Computed values

With HSE06+D3, we obtain for alpha-lead monoxide (P4/nmm) a cell volume V (4 atoms) of 76.48 Å³.
Calculations on HfTiMn$_4$ (F$\bar{4}$3m) with GGA-PBEsol yield a unit cell volume (24 atoms) of 310.3 Å³.
With SevenNet-0 (machine-learned potential), we obtain for Pb$_4$S$_3$Se (I4/mmm) a volume of the unit cell (32 atoms) of 891.1 Å³ and a volume per atom of 27.85 Å³.
Calculations on magnesium diboride (Cmmm) with PET-MAD-S 1.6 (machine-learned potential) yield a volume of the unit cell (Z = 2) of 56.25 Å³.
Calculations on NiMn$_3$Cr$_2$(PO$_4$)$_6$ (P1) with r²SCAN+U yield a unit-cell volume (Z = 1) of 415.4 Å³.
Calculations on In$_2$GaAlS$_6$ (R3) with r²SCAN yield a cell volume (hexagonal axes) of 597.7 Å³ and a number of formula units Z of 3.
With SevenNet-l3i5 (machine-learned potential), we obtain for Mg$_2$Zn$_3$Cd$_3$O$_8$ (Pm) a cell volume V of 223.6 Å³ and a number of formula units Z of 1.
With r²SCAN+rVV10, we obtain for MoMn3AlAs4 (Ama2) a volume of the conventional unit cell (36 atoms) of 646.9 Å³ and a volume per atom of 17.97 Å³.